DFT results

Formula, Space group, Case, Functional, Result, measured
monoclinic Ga₅O₆N, C2/m, "gap: G0W0, wavelength: 589, thickness: 500", "an independent-particle absorption spectrum (r2SCAN+rVV10, shifted to G0W0's gap)", calculated offset of the absorption edge above Eg 0.13 eV; refractive index at 589 nm 1.91; birefringence at a wavelength of 589 nm 0.026, -
orthorhombic InS, -, -, "an independent-particle absorption spectrum (r2SCAN+rVV10, shifted to HSE06's gap)", calculated offset of the absorption edge above Eg 0.62 eV; birefringence at a wavelength of 589 nm 0.610; refractive index at 589 nm 3.23, -
monoclinic Cu₂HgGeSeS₃, Cm, -, "an independent-particle absorption spectrum (r2SCAN, shifted to HSE06's gap)", calculated offset of the absorption edge above Eg 0.02 eV; birefringence at a wavelength of 589 nm 0.148; refractive index at 589 nm 3.29, -
monoclinic Na₂MgSnS₄, P2/m, -, "an independent-particle absorption spectrum (r2SCAN+rVV10, shifted to HSE06's gap)", calculated offset of the absorption edge above Eg 0.45 eV; birefringence at a wavelength of 589 nm 0.218; refractive index at 589 nm 2.51, -
Chevrel-phase ThMo₆S₈, -, "gap: G0W0, wavelength: 589, thickness: 100", "an independent-particle absorption spectrum (r2SCAN, shifted to G0W0's gap)", calculated offset of the absorption edge above Eg 0.21 eV; refractive index at 589 nm 4.78; birefringence at a wavelength of 589 nm 0.077, -
rutile SnO₂, P4₂/mnm, "gap: G0W0, wavelength: 193, thickness: 500", "an independent-particle absorption spectrum (r2SCAN, shifted to G0W0's gap)", calculated offset of the absorption edge above Eg 0.78 eV; refractive index at 193 nm 2.13; birefringence at a wavelength of 193 nm 0.240, "refractive index = 2 (mean index), size of the birefringence = 0.097 (cassiterite (rutile), at 589 nm)"
tetragonal spinel LiZnNbO4, P4322, "gap: own, wavelength: 589, thickness: 500", r2SCAN, calculated offset of the absorption edge above Eg 0.19 eV; calculated Kane parameter Ep for the transition across the lowest direct bandgap 1.02 eV; refractive index at 589 nm 2.10; birefringence at a wavelength of 589 nm 0.010, -
Nb3V3O8, P21/m, "gap: HSE06, wavelength: 1550, thickness: 500", "an independent-particle absorption spectrum (r2SCAN+U, shifted to HSE06's gap)", calculated offset of the absorption edge above Eg 0.23 eV; refractive index at 1550 nm 3.06; birefringence at a wavelength of 1550 nm 0.971, -
hexagonal K₂Cu₂SeS, P6̄m2, -, "an independent-particle absorption spectrum (r2SCAN+rVV10, shifted to HSE06's gap)", calculated offset of the absorption edge above Eg 0.02 eV; birefringence at a wavelength of 589 nm 0.596; refractive index at 589 nm 2.51, -